Simulation summary

PBE+D3(BJ) predicts that VSnS3Se [P3m1] has a conventional cell volume of 124.0 Å³ and a number of formula units Z of 1.

DFT (PBEsol) gives Sn$_{2}$Si$_{5}$ [#160] a conventional cell volume (hexagonal axes) of 992.6 Å³, a number of formula units Z of 6 and a volume per atom of 23.63 Å³.

r2SCAN+rVV10 gives NaGeSi2As3 [C2/m] a conventional cell volume (Z = 4) of 651.6 Å³.

HSE06 hybrid DFT predicts that Zr2N2S [P-3m1] has a conventional cell volume (5 atoms) of 72.10 Å³.

MACE-MPA-0 (machine-learned potential) predicts that Sr3Ca5 [R-3m] has a conventional cell volume (hexagonal axes) of 1130 Å³ and a number of formula units Z of 3.

HSE06 hybrid DFT gives Na$_{8}$MgIn$_{6}$TiS$_{16}$ [#10] a conventional cell volume of 660.5 Å³, a number of atoms in the cell of 32 and a volume per atom of 20.64 Å³.

r2SCAN meta-GGA gives AgZnGaSe$_{3}$ [#8] a conventional cell volume (Z = 2) of 290.1 Å³ and a volume per atom of 24.17 Å³.

r2SCAN meta-GGA gives Mn$_{2}$Ni$_{3}$IrGa$_{2}$ [#115] a conventional cell volume of 100.6 Å³ and a number of atoms in the cell of 8.

r2SCAN+rVV10 gives NaCa$_{3}$N [#194] a conventional cell volume of 297.7 Å³, a number of atoms in the cell of 10 and a volume per atom of 29.77 Å³.

r2SCAN meta-GGA gives Cu$_{2}$Cr$_{3}$TaS$_{8}$ [#53] a conventional cell volume (Z = 2) of 491.1 Å³.

r2SCAN meta-GGA gives YMgRh4 [F-43m] a conventional cell volume (Z = 4) of 402.0 Å³ and a volume per atom of 16.75 Å³.

DFT-LDA predicts that ZrCuGa [#194] has a conventional cell volume of 93.90 Å³ and a number of atoms in the cell of 6.

r2SCAN+U gives V$_{3}$O$_{4}$ [#3] a conventional cell volume (Z = 4) of 296.5 Å³.

r2SCAN+rVV10 gives K$_{2}$CoO$_{3}$ [#12] a conventional cell volume of 396.5 Å³ and a number of atoms in the cell of 24.

HSE06 hybrid DFT predicts that Sr2Cu2SSeF2 [P4mm] has a conventional cell volume of 142.1 Å³, a number of formula units Z of 1 and a volume per atom of 17.77 Å³.

r2SCAN meta-GGA predicts that GeHfO$_{4}$ [#113] has a conventional cell volume (12 atoms) of 130.5 Å³.

DFT-LDA predicts that ordered SnS$_{0.6}$Se$_{1.4}$ [#156] has a conventional cell volume (15 atoms) of 355.1 Å³.

r2SCAN+rVV10 predicts that TaSbO$_{4}$ [#15] has a conventional cell volume (24 atoms) of 310.8 Å³ and a volume per atom of 12.95 Å³.

DFT (PBE) predicts that Li$_{3}$Si [#65] has a conventional cell volume of 521.9 Å³, a number of formula units Z of 8 and a volume per atom of 16.31 Å³.

rVV10 gives Sn$_{3}$MoS$_{6}$Se$_{2}$ [#156] a conventional cell volume (12 atoms) of 279.7 Å³ and a volume per atom of 23.31 Å³.

HSE06 hybrid DFT predicts that KBiScRuO$_{6}$ [#146] has a conventional cell volume (hexagonal axes) of 390.9 Å³ and a number of atoms in the cell of 30.

r2SCAN meta-GGA predicts that BaSr$_{5}$O$_{2}$S$_{4}$ [#8] has a conventional cell volume (24 atoms) of 591.0 Å³ and a volume per atom of 24.63 Å³.

r2SCAN meta-GGA gives GaAl$_{2}$PAs$_{2}$ [#12] a conventional cell volume of 212.7 Å³ and a number of formula units Z of 2.

PET-OMat-S (machine-learned potential) gives SrPtGa [#198] a conventional cell volume of 308.0 Å³, a number of atoms in the cell of 12 and a volume per atom of 25.66 Å³.